DFT results

crystal & symmetry & theory & result \\
\hline
tetragonal Be15PbSi16As32 & I-4 & r2SCAN & unit cell volume (128 atoms) 2484 Å³ \\
KRbIn2As2O & Cm & PBEsol & unit cell volume 368.0 Å³; number of formula units Z 2 \\
hexagonal YMnCo4 & P-6m2 & r2SCAN & unit cell volume (Z = 1) 85.56 Å³ \\
cubic In2Pd6B & Fm-3m & r2SCAN & volume of the unit cell (36 atoms) 547.5 Å³ \\